According to r2SCAN, PdCuAg2K2S4 (Cm, monoclinic) (keeping the K2Na2CuPdS4 lattice) (remark: doubtful: a control may not isolate what it is meant to, or may not be quite as described) has a N(E) within ~0.2 eV of E_F of 0.229 states/eV per atom.
At the vdW-DF-cx level, ZnTa2 (Fmmm, orthorhombic) shows a N(E) within ~0.2 eV of E_F of 0.793 states/eV per atom and a mean Fermi speed of 4.591 10⁵ m/s.
At the r2SCAN level, MgAgCaSi2 (I-4m2, tetragonal) shows a N(E) within ~0.2 eV of E_F of 0.181 states/eV per atom.
According to r2SCAN+rVV10, Zr2HfSe3Te3 (P3m1, trigonal) (at p = 4.5 GPa) has a N(E) within ~0.2 eV of E_F of 0.226 states/eV per atom.
According to PBEsol, In3AlP4 (R-3m) (remark: doubtful) has a N(E) within ~0.2 eV of E_F of 0.468 states/eV per atom.
According to BLYP, a (010) film of CrRh2 (about 14 Å thick ({10-10} on the underlying hexagonal axes), with Ir for the outermost Rh) has a N(E) within ~0.2 eV of E_F of 1.280 states/eV per atom.
At the r2SCAN level, Al4LiIr5 (P4/mmm, tetragonal) (keeping the Ir5ZnAl4 lattice) shows a N(E) within ~0.2 eV of E_F of 0.243 states/eV per atom.
At the optB88-vdW level, RhIrMnV (Pmmm, orthorhombic) (biaxially strained by +1.5% in the (001) plane) (remark: doubtful) shows a N(E) within ~0.2 eV of E_F of 0.876 states/eV per atom, a mean Fermi speed of 4.126 10⁵ m/s, a spin polarization ratio near the Fermi energy of -29.35 % and a maximum atom-resolved spin moment of 2.250 μ_B.